formula & symmetry & case & theory & result \\
\hline
intermetallic AgLaCu & P4/nmm & on the lattice of MgLaCu & r²SCAN & phonon-limited resistivity at 300 K 44 μΩ cm \\
InTe & P63/mmc & - & derived from AMSET without the carriers' screening of phonons (r2SCAN's bands fitted to HSE06's, with spin-orbit coupling), and from the phonons' Boltzmann equation (r2SCAN+rVV10) & peak figure of merit with electrons at 600 K for the lattice scaled from 300 K 0.456 \\
As2 Fe1 La2 O2 Ru1 & P-4m2 & - & r²SCAN & log moment slope with log volume 0.65; hydrostatic bulk modulus 93.2 GPa \\
La2Ga3Al3 & Pm & - & r²SCAN & states at the Fermi level 0.30 per eV per atom \\
Sb1 Se2 & C2/m & - & r2SCAN+rVV10 & layer ionisation energy 5.25 eV; layer electron affinity 3.90 eV; layer thickness between outermost nuclei 3.17 Å; layer spacing in the crystal 4.97 Å; shortest contact between layers 3.42 Å \\
intermetallic NiPd8In3 & Fmmm & u: 7.2, double counting: fixed, kelvin: 600 & PBEsol+DMFT at 600 K with U = 7.2 eV and a fixed double counting, paramagnetic & paramagnet's gap by DMFT 0.0 eV; paramagnet's largest lasting local moment along one axis by DMFT 0.60 μB; largest instantaneous local moment along one axis by DMFT 1.06 μB \\
thallium mercury indium chloride (TlHg2InCl4) & P1 & - & HSE06 & theoretical band gap 1.7 eV \\
PtIn4Ga & P4/mmm & - & MACE-MPA-0 (machine-learned potential) & elastic constant C44 18.50 GPa; Poisson's ratio (Hill average) 0.337; longitudinal speed of sound in a polycrystal 3.046 km/s; transverse speed of sound in a polycrystal 1.511 km/s; elastic Debye temperature 175.0 K \\
iron molybdenum selenide (FeMo2Se4) & P-1 & - & r²SCAN & magnetic moment 0.0 μB per atom \\
C7 Si4 Ti3 & R3m & +2% biaxial strain in the (10-10) plane & PBEsol & lowest optical phonon at the zone centre (negative if imaginary) 41.40 cm⁻¹ \\
lutetium magnesium chromium oxide (Lu2MgCrO6) & P-1 & - & HSE06 & theoretical band gap 2.6 eV \\
intermetallic Mg3V2Al18 & Fd-3m & - & r²SCAN & mean phonon frequency (Mg) 179 cm-1; mean phonon frequency (V) 273 cm-1; mean phonon frequency (Al) 248 cm-1 \\
intermetallic Y4RhIn3 & P4/mmm & - & r²SCAN & reflectance (450 nm) 52 %; reflectance (550 nm) 50 %; reflectance (633 nm) 49 %; reflectance (650 nm) 50 % \\
Ce2 N2 Se1 & P-3m1 & - & r²SCAN & energy above hull 0.0 meV/atom; cohesive energy 5.91 eV/atom; density 6.89 g/cm³ \\
CaBi3 & Cmcm & - & r2SCAN+rVV10 & permittivity at 633 nm (ε1) -17; permittivity at 633 nm (ε2) 17 \\
nickel osmium telluride (NiOsTe4) & P2_1/c & - & r²SCAN & density 9.24 g/cm³; cohesive energy 3.77 eV/atom; states at Fermi level 0.112 per eV per atom \\